Computed values

BiSr3Se4 [I4/mmm]
functional: r2SCAN+rVV10
reflectance (450 nm): 16 %
reflectance (550 nm): 9 %
reflectance (633 nm): 60 %
reflectance (650 nm): 62 %

La3Rh2Cu2Si4 [Immm]
functional: r2SCAN
reflectance (450 nm): 45 %
reflectance (550 nm): 46 %
reflectance (633 nm): 53 %
reflectance (650 nm): 56 %

V4CAs2N [P-3m1]
functional: r2SCAN
reflectance (450 nm): 47 %
reflectance (550 nm): 54 %
reflectance (633 nm): 56 %
reflectance (650 nm): 56 %

SrPd2Au4 [I4/mmm]
functional: r2SCAN
reflectance (450 nm): 50 %
reflectance (550 nm): 53 %
reflectance (633 nm): 59 %
reflectance (650 nm): 59 %

Mg2YCa2 [Cmmm]
functional: r2SCAN
reflectance (450 nm): 46 %
reflectance (550 nm): 56 %
reflectance (633 nm): 63 %
reflectance (650 nm): 64 %

PbAl5Ra5 [P-6m2]
functional: r2SCAN
reflectance (450 nm): 53 %
reflectance (550 nm): 55 %
reflectance (633 nm): 55 %
reflectance (650 nm): 55 %

Y3AuN [Pm-3m]
functional: r2SCAN
reflectance (450 nm): 46 %
reflectance (550 nm): 45 %
reflectance (633 nm): 36 %
reflectance (650 nm): 35 %

Ga5CuLa6 [Cmmm]
functional: r2SCAN
reflectance (450 nm): 59 %
reflectance (550 nm): 61 %
reflectance (633 nm): 58 %
reflectance (650 nm): 59 %

YNi2P2 [P4/nmm]
functional: r2SCAN
reflectance (450 nm): 49 %
reflectance (550 nm): 48 %
reflectance (633 nm): 48 %
reflectance (650 nm): 47 %

Al2VNb [I4/mmm]
functional: r2SCAN
reflectance (450 nm): 51 %
reflectance (550 nm): 51 %
reflectance (633 nm): 56 %
reflectance (650 nm): 58 %

Zr2CuAs4 [P-4m2]
functional: r2SCAN
reflectance (450 nm): 49 %
reflectance (550 nm): 54 %
reflectance (633 nm): 56 %
reflectance (650 nm): 58 %

SrMg2Ga2 [I4/mmm]
functional: r2SCAN
reflectance (450 nm): 48 %
reflectance (550 nm): 62 %
reflectance (633 nm): 66 %
reflectance (650 nm): 65 %